Hg2CdSeS2 (space group Cmc21) | r2SCAN with spin–orbit coupling (remark: The undoped crystal's own electrons and holes change the coefficient by 10 μV/K or more up to 10¹⁹ per cm³ at 600 K and up to 10²⁰ at 900 K, and the second set's often at heavier doping and lower temperature too. Those values, of which some even have their sign reversed, hang on the gap, and on giving electrons and holes the same relaxation time. r2SCAN usually makes a gap too narrow. HSE06 gives these bands a gap of 0.79 eV) | intrinsic S at room temperature (DOS scattering model) -397 μV/K | intrinsic S at T = 600 K (DOS scattering model) -172 μV/K | intrinsic S at T = 900 K (DOS scattering model) -111 μV/K
C$_{2}$H$_{6}$F$_{3}$NOSi (space group P2$_{1}$/c, #14) | r2SCAN+rVV10 | heat of formation -1.13 eV per atom
Cd$_{2}$ZnMgTe$_{4}$ (space group Cm, #8), biaxially strained by -1.5% in the (010) plane | r2SCAN | maximum distance from Cd to its first-shell neighbors 2.834 Å | strain perpendicular to the (010) plane 1.364 %
FeCoIr2 (space group P4/mmm) | r2SCAN | PDOS(E$_{F}$) of iron 3d orbitals per eV per atom of Fe 0.29 | PDOS(E$_{F}$) of cobalt 3d orbitals per eV per atom of Co 0.72 | PDOS(E$_{F}$) of iridium 5d orbitals per eV per atom of Ir 0.59
LiCdF3 (space group P6322) | r2SCAN shifted to the HSE06 gap | photon energy at which the direct absorption coefficient reaches 1 μm⁻¹ 6.81 eV | theoretical absorption threshold measured from the band-gap energy 0.83 eV | photon energy at which the direct absorption coefficient reaches 10 μm⁻¹ 7.24 eV | direct optical absorption coefficient α at λ = 589 nm 0.00 per μm | η$_{max}$ of an ideal 0.5 μm thick solar cell (direct transitions only) 0.0 %
La6As2Se3S (space group C2/m) | r2SCAN+rVV10 | bare intraband plasma frequency ħω_p 3.66 eV | minimum Drude plasma frequency over polarization directions 3.38 eV | lowest plasmon frequency 1.67 eV | width of the transparency window above the plasmon 0.00 eV | percentage of solar radiation absorbed by an opaque slab 54 % | visible transmittance T$_{vis}$ at a film thickness of 10 nm 73 %
Hf$_{2}$PbSr$_{3}$O$_{9}$ (space group P$\bar{3}$m1, #164) | HSE06+BSE | E$_{B}$ of the lowest-lying direct exciton 0.977 eV | energy of the first bright exciton 4.439 eV | onset energy of strong light absorption (abs. coeff. 10/μm) 4.353 eV | reflectance (589 nm) 12.44 % | refractive index n (λ = 589 nm) 2.090
CrMn2Rh (space group P4/mmm) | r2SCAN | mean combined spin moment of each Cr atom and the polarization it induces 3.24 μB | mean combined spin moment of each Mn atom and the polarization it induces 4.12 μB
MgSn2HgSe4 (space group P2/m), neutral Sn vacancy (site 1 of 2), 32-atom cell | r2SCAN | density of states within about 0.4 eV of the Fermi energy 0.180 states/eV per atom
(101)-oriented marcasite-type FeSe$_{2}$ surface (space group Pnnm, #58), Se termination above Fe, from the bulk band edges | HSE06 | conduction band minimum below the vacuum level 3.77 eV
K2CuP2O7 (space group P-421m) | r2SCAN+U | distance to the convex hull 0.0 meV atom⁻¹ | theoretical density 2.94 g/cm^3
BaSrSe₂O₆ (space group R-3, no. 148), +0.5% axial strain in the [1-100] direction | PBEsol (remark: without LO-TO splitting) | highest Γ-point phonon frequency 767 cm⁻¹
Bi$_{2}$Te$_{2}$Se (space group P2$_{1}$/m, #11) | r2SCAN+rVV10 | distance to the convex hull 95 meV atom⁻¹ | cohesive energy per atom 2.81 eV per atom | theoretical density 7.56 g/cm^3 | SOC-corrected formation energy -0.164 eV per atom [observed: Bi2Te2Se (R-3m): formation enthalpy = -112 kJ/mol; Bi2Te2Se (kawazulite, R-3m): density = 8.08 g/cm³ (calculated from X-ray cell)]
Ni$_{3}$In deposited on amorphous hafnium oxide | r2SCAN (remark: a learned potential made the glass) | work function Φ of the detached electrode 4.207 eV | unrelaxed work of separation 1.079 J/m²
SnZnY$_{2}$Ge (space group Pmmn, #59) | r2SCAN | average QTAIM charge of Y 1.65 e | average QTAIM charge of Zn -0.26 e | average QTAIM charge of Sn -1.26 e | average QTAIM charge of Ge -1.79 e
Sc$_{3}$O (space group P6$_{3}$/mcm, #193) | SevenNet-0 (machine-learned potential) | softest optical mode frequency at q = 0 (negative if unstable) -237.0 cm⁻¹